Simulation summary

According to r²SCAN, SrLaNi8B2 (P6/mmm) has an interband contribution to ε_2 at 3 eV of 12 and an interband contribution to ε_2 at 5 eV of 7.3.
According to r²SCAN, LaScMgIn (F-43m) has a R(450 nm) of 55 %, a R(550 nm) of 53 %, a R(633 nm) of 58 % and a R(650 nm) of 58 %.
At the r2SCAN + SOC level, electrons in Cu2CdSnTeSe3 (Cm) (remark: The undoped crystal's own electrons and holes change the coefficient by 10 μV/K or more up to 10¹⁸ per cm³ at 300 K, up to 10¹⁹ at 600 K and up to 10¹⁹ at 900 K, and the second set's often at heavier doping and lower temperature too. Those values hang on the gap, and on giving electrons and holes the same relaxation time. r2SCAN usually makes a gap too narrow. HSE06 gives these bands a gap of 0.53 eV) shows a (PF/τ)_max (300 K) of 2.5 ×10¹⁰ W/(m K² s), a (PF/τ)_max (600 K) of 8.8 ×10¹⁰ W/(m K² s) and a (PF/τ)_max (900 K) of 17 ×10¹⁰ W/(m K² s).
At the r²SCAN level, RbBa2Nb3O10 (P4/mmm) shows a density of states effective mass for electrons of 0.88 m_0, a conduction-band effective DOS at 300 K of 2.1e+19 cm⁻³, a CB1–CB2 separation of 0.50 eV, a hole mass of 2.1 m_0, a hole DOS effective mass of 3.9 m_0 and a valence-band effective DOS at 300 K of 1.9e+20 cm⁻³.
According to r2SCAN+rVV10, Ba3As2 (I-42d) has an energy above the convex hull of 0.0 meV per atom, an atomization energy per atom of 3.91 eV/atom and a density ρ of 5.03 g/cm^3. In the lab, Ba3As2 (phase not stated) shows a density of 4.1 g/cm³ (288 K).
According to PET-OMat-S (machine-learned potential), the (100) surface of IrGe (Pnma) (11.1 Å film) has a surface energy γ of 1.91 J/m2.
According to r²SCAN, Ti2P (I4/mmm) has a width of the hyperbolic region of 0.00 eV and an average interband dielectric loss factor ε″ over the 800–2500 nm band of 38.
According to r²SCAN, Zr2Co2In (P4/mbm) has a ⟨q_Bader⟩(Zr) of 1.41 e, a ⟨q_Bader⟩(Co) of -1.12 e and a ⟨q_Bader⟩(In) of -0.57 e.
At the r2SCAN+U level, FrZnNiF6 (Imma) shows an electron occupation of the 3d subshell per zinc atom of 9.9, a centre of gravity of the occupied Zn 3d states with respect to the top of the valence band of -3.25 eV, an electron occupation of the 3d subshell per nickel atom of 7.9, a centre of gravity of the occupied Ni 3d states with respect to the top of the valence band of -3.04 eV, an electron occupation of the 2p subshell per fluorine atom of 5.7 and a centre of gravity of the occupied F 2p states with respect to the top of the valence band of -2.78 eV.
According to r²SCAN, PdZnInGa (I4mm) has a density of states at the Fermi energy of 0.37 per eV per atom.
According to r2SCAN+U+rVV10, MnBr2 (P-3m1) has a ⟨q_Bader⟩(Mn) of 1.35 e and a ⟨q_Bader⟩(Br) of -0.68 e.
According to band alignment in G0W0 (on r2SCAN's bands), the Ca8Zn4Ge5Si3O28(110) surface (P1) (remark: from the mean of two faces 0.4 eV apart) has an IP (G0W0, most stable surface) of 8.70 eV and an electron affinity χ of the lowest-energy surface from G_0W_0 of 2.30 eV.